| Formula | Symmetry | Functional | Result |
|---|---|---|---|
| CaCu2Zn2 | I4/mmm | PET-MAD-S 1.6 (machine-learned potential) | volume of the conventional unit cell (10 atoms) 172.6 Å³ |
| Y3RuZn3Ge2 | P-62m | DFT (PBEsol) | volume of the unit cell (9 atoms) 169.6 Å³ |
| RbAg | Pm-3m | DFT (PBE) | conventional cell volume (Z = 1) 81.06 Å³ |
| TiZrNi2 | Amm2, no. 38 | SevenNet-l3i5 (machine-learned potential) | cell volume V (8 atoms) 122.8 Å³; volume per atom 15.35 Å³ |